Computed values

compound  space group  theory  result
Cl8 Mn1 Pb2 Tl1  P2/m  r²SCAN+U+rVV10  abs(m_spin) on Tl (SOC) 0.25 Bohr magnetons; abs(m_spin) on Mn (SOC) 4.48 Bohr magnetons
O6 Pb3 Tc1  Cmc2_1  r²SCAN+rVV10  abs(m_spin) on Tc (SOC) 0.39 Bohr magnetons
F6 Sr1 W1  P-1  r²SCAN+U  abs(m_spin) on W (SOC) 0.90 Bohr magnetons
Cs2 Cu3 F12 Ir1  R-3m  r²SCAN  abs(m_spin) on Cu (SOC) 0.76 Bohr magnetons
Cr1 F10 Fr2 H4  P2_1/c  r²SCAN+U  abs(m_spin) on Cr (SOC) 1.62 Bohr magnetons; total ms (with SOC) 2.00 μB per formula unit
Ir1 Na4 O5  P-1  r²SCAN  abs(m_spin) on Ir (SOC) 1.02 Bohr magnetons
Ag1 Cl8 Cu2 Pu1  P-1  r²SCAN+rVV10  abs(m_spin) on Cu (SOC) 0.34 Bohr magnetons; abs(m_spin) on Pu (SOC) 3.74 Bohr magnetons; total ms (with SOC) 2.85 μB per formula unit
F6 In1 Li1 W1  C2/c  r²SCAN+U  abs(m_spin) on W (SOC) 0.91 Bohr magnetons; total ms (with SOC) 1.95 μB per formula unit
Cs2 S5 U2  Cmce  r²SCAN+rVV10  abs(m_spin) on U (SOC) 1.73 Bohr magnetons
Ag1 Ni1 O4 Pt1  Imma  r²SCAN+U  abs(m_spin) on Ni (SOC) 1.42 Bohr magnetons; total ms (with SOC) 1.01 μB per formula unit
Ce2PuN3  Immm  r²SCAN  abs(m_spin) on Ce (SOC) 0.49 Bohr magnetons; abs(m_spin) on Pu (SOC) 4.05 Bohr magnetons
Eu1 Ge1 O6 Sb1  P312  r²SCAN  abs(m_spin) on Eu (SOC) 5.94 Bohr magnetons; total ms (with SOC) 5.98 μB per formula unit
Fe2 Pd4 Pt3  C2/m  r²SCAN  abs(m_spin) on Fe (SOC) 3.50 Bohr magnetons; abs(m_spin) on Pd (SOC) 0.29 Bohr magnetons; abs(m_spin) on Pt (SOC) 0.34 Bohr magnetons; total ms (with SOC) 8.88 μB per formula unit
Hf2 In2 N1 Ti4  I4/mmm  r²SCAN  abs(m_spin) on Ti (SOC) 0.59 Bohr magnetons
Ru1 Ta2 V1  Fm-3m  r²SCAN  abs(m_spin) on V (SOC) 0.90 Bohr magnetons; total ms (with SOC) 0.83 μB per formula unit
Bi1 Li2 Np1 Se4  P2/m  r²SCAN  abs(m_spin) on Np (SOC) 3.58 Bohr magnetons; total ms (with SOC) 3.87 μB per formula unit